DFT results

| formula | symmetry | system | theory | conduction band minimum below the vacuum level [eV] |
|---|---|---|---|---|
| Y3LaO6(110) surface | Ia-3 | YO-terminated, with O and Y2O2 beneath, from the bulk band edges | DFT (r2SCAN) | 0.54 |
| NiSO4 | Cmcm | (001) surface, ending in half a plane of Ni over O, from the bulk band edges | r²SCAN+U | 2.95 |